Task: estimate the DFT-r2SCAN result for iridium-193 Mössbauer spectra of Sc2Ir5AlB2 [P4/mbm].
Answer: mean isomer shift δ with respect to metallic iridium -0.07 mm/s

Q: What does DFT-r2SCAN give for iridium-193 Mössbauer spectra of Sr2Ir3CuSn4 [P-4m2]?
A: The mean isomer shift δ with respect to metallic iridium is 0.19 mm/s.

Task: estimate the DFT-r2SCAN result for the 193Ir Mössbauer spectrum of Sr2Ir5B4 [Fmmm].
Answer: mean isomer shift δ with respect to metallic iridium 0.25 mm/s

Task: estimate the DFT-r2SCAN result for the 193Ir Mössbauer spectrum of MnRhIr3 [Cm].
Answer: mean isomer shift δ with respect to metallic iridium 0.45 mm/s